Simulation summary

hexagonal Pt<sub>2</sub>AsTe (P-6m2); HSE06 hybrid DFT; enthalpy of formation: -0.27 eV per atom
orthorhombic CuAl<sub>5</sub>(110) (Pmmm), 11.2 Å film; DFT-LDA (remark: doubtful: it includes the strain energy of another functional's geometry); surface energy σ: 0.98 J/m2
orthorhombic LaMoO<sub>3</sub>(010) (Pnma); r2SCAN meta-GGA; surface energy σ: 1.44 J/m2
orthorhombic Bi<sub>3</sub>AlSe<sub>6</sub> (Cmc2<sub>1</sub>); r2SCAN+rVV10; electron effective mass along a: 0.21 m_0; effective electron mass in the b direction: 0.29 m_0; m<sub>e</sub>* along c: 0.96 m_0
AgAlS<sub>2</sub>(101) (I-42d) on an AgGaS<sub>2</sub>(101) (I-42d) substrate; HSE06 hybrid DFT (remark: not checked against measurements); valence band discontinuity ΔE<sub>v</sub> (positive if higher in AgAlS<sub>2</sub>): -0.27 eV; conduction band discontinuity ΔE<sub>c</sub> (positive if higher in AgAlS<sub>2</sub>): 0.64 eV
Sb<sub>58</sub>Te<sub>30</sub>Ga<sub>6</sub>S<sub>6</sub> glass; r2SCAN+rVV10 (remark: a learned potential made the glass); density (d): 5.842 g/cm3; elastic modulus (E): 28.437 GPa; average coordination number: 2.893; mean bond length ⟨d⟩: 2.829 Å; per-atom formation energy: -0.013 eV per atom
Mg2SnS4 (Cmc21); HSE06 hybrid DFT; theoretical density: 3.461 g/cm3; mean nearest-neighbour distance: 2.518 Å; a: 3.691 Å; lattice parameter b: 12.33 Å; c lattice constant: 12.46 Å; average distance from the S site to its first coordination shell: 2.579 Å [measured: Mg2SnS4 (orthorhombic, Pnma): density = 3.237 g/cm³ (single crystal, calculated from X-ray cell)]
CeOs4P12 (Im-3); r2SCAN meta-GGA; first-neighbor distance r(P–P): 2.32 Å; shortest Os–P distance: 2.36 Å; shortest Ce–P distance: 3.10 Å
AgAu2Sn6 (C2/m); r2SCAN meta-GGA; silver 4d occupation number per atom: 9.9; DOS-weighted average of E − E<sub>F</sub> over occupied Ag 4d states: -4.64 eV; gold 5d occupation number per atom: 9.6; DOS-weighted average of E − E<sub>F</sub> over occupied Au 5d states: -5.27 eV; tin 5s occupation number per atom: 1.6; DOS-weighted average of E − E<sub>F</sub> over occupied Sn 5s states: -7.21 eV
monoclinic CaGe<sub>3</sub>Te<sub>4</sub> (Pm); HSE06 hybrid DFT; theoretical density: 5.580 g/cm3; mean nearest-neighbour distance: 2.807 Å; a: 4.317 Å; lattice parameter b: 4.266 Å; c lattice constant: 12.55 Å; interaxial angle β in the conventional cell: 98.33 deg
Na2LaCeF8 (I-4m2); r2SCAN+U; μ_0M_s: 0.065 T
YP5 (P21/m), C on P's site, site 4f at 0.38 0.59 0.05; r2SCAN with HSE06 band edges; (+1/0) level relative to the valence band maximum: 0.21 eV; (+1/0) level's depth below the conduction band minimum: 0.50 eV; (0/-1) level relative to the valence band maximum: 0.39 eV; (0/-1) level's depth below the conduction band minimum: 0.32 eV
wurtzite GaN (P63mc), interstitial Li, in the growth that favours it most; r2SCAN with HSE06 band edges; defect formation energy E^f for a mid-gap Fermi level: 0.82 eV
monoclinic In<sub>4</sub>Al<sub>2</sub>NSbAs<sub>4</sub> (Pm), +0.5% uniaxial strain along [100]; PET-MAD-S 1.6 (machine-learned potential); volume: 25.0 Å^3/atom
HfSn2SiO8 (Immm), (001) surface, 10.0 Å film; r2SCAN meta-GGA; surface ionization energy: 7.04 eV
HfVZn4 (F-43m); r2SCAN meta-GGA; net magnetic moment μ: 0.47 μ_B/atom